Computed values

compound  space group  case  theory  computed VBM–CBM gap [eV]
AlNbN₂Br₂  Pm  two-dimensional structure, 1-layer slab  HSE06@PBE  2.42
CuMoF8  P4212  -  r2SCAN+U  0.50